DFT results

- Nb₂W (space group #139), (001) surface plane, 14.6 Å film: PBEsol+DMFT electronic specific heat coefficient Cel/T 7.323 mJ/(mol K²)